Computed values

Task: estimate the PBEsol result for Ga2BN2P (Imm2) (+1% uniaxial strain along [001]).
Answer: lowest zone-center optical phonon frequency (negative if imaginary) 166.0 cm⁻¹, Tr(κL)/3 at 300 K 74.69 W/mK and κl,avg (300 K, no isotope scattering) 79.61 W/mK

Q: What does PET-OMAD-S (machine-learned potential) give for Ga2 Si1 Sn1 Sr3 (Imm2) (+0.75% shear deformation between [001] and [100])?
A: The lowest zone-center optical phonon frequency (negative if imaginary) is 46.77 cm⁻¹.

Task: estimate the r²SCAN+D3(BJ) result for H3SBr (R3m) (-1.5% uniaxial strain along [1-100]) (remark: doubtful: it relaxed to a cell whose proportions differ from the given one's by over 8%).
Answer: lowest zone-center optical phonon frequency (negative if imaginary) 116.3 cm⁻¹

Q: What does rev-vdW-DF2 give for rhombohedral InSe?
A: The lowest zone-center optical phonon frequency (negative if imaginary) is 37.90 cm⁻¹.

Q: What does PBEsol give for GeTiO4 (Cmmm) (on the lattice of GeSiO4)?
A: The lowest zone-center optical phonon frequency (negative if imaginary) is -134.8 cm⁻¹.

Task: estimate the EAM (force field) result for Ta3 W2 Zr1 (P4/mmm) (ε = +3% along [001], all other strain components zero).
Answer: lowest zone-center optical phonon frequency (negative if imaginary) 74.96 cm⁻¹

Task: estimate the HSE06 result for high-temperature hexagonal BaAl2O4.
Answer: lowest zone-center optical phonon frequency (negative if imaginary) 44.81 cm⁻¹

Q: What does rVV10 give for MgSnGe2O6 (R3)?
A: The lowest zone-center optical phonon frequency (negative if imaginary) is 59.91 cm⁻¹.

Q: What does MACE-MPA-0 (machine-learned potential) give for O1 Si1 Ti4 (P2/m)?
A: The lowest zone-center optical phonon frequency (negative if imaginary) is 118.8 cm⁻¹.

Q: What does r²SCAN give for AuBe5-type UNi5?
A: The lowest zone-center optical phonon frequency (negative if imaginary) is 91.54 cm⁻¹.

Task: estimate the PBEsol result for Ti3 Zn1 (I4/mmm).
Answer: lowest zone-center optical phonon frequency (negative if imaginary) 170.0 cm⁻¹, phonon-limited basal-plane resistivity at 300 K 48.07 μΩ-cm, phonon-limited electrical resistivity ρc at 300 K 55.11 μΩ-cm, electron-phonon mass enhancement parameter λ 0.388 and conduction-electron mean free path at 300 K 3.630 nm

Task: estimate the MACE-MPA-0 (machine-learned potential) result for Ag1 Cu1 Zr6 (Pm-3).
Answer: lowest zone-center optical phonon frequency (negative if imaginary) 84.10 cm⁻¹